{"formula": "rhombohedral Pb₂HgSn₂S₅", "sg": "R-3m", "xc": "optB86b-vdW", "remark": "doubtful: it includes the strain energy of another functional's geometry", "formation energy [eV/atom]": -0.53}
{"formula": "tetragonal TiPd₃Al₂", "sg": "P4/mmm", "xc": "DFT (r2SCAN)", "electrons per atom (filled shells, Ti 3d)": 2.8, "band centre from the Fermi level (filled shells, Ti 3d) [eV]": -1.72, "electrons per atom (filled shells, Pd 4d)": 9.3, "band centre from the Fermi level (filled shells, Pd 4d) [eV]": -4.09, "electrons per atom (filled shells, Al 3p)": 2.2, "band centre from the Fermi level (filled shells, Al 3p) [eV]": -4.31}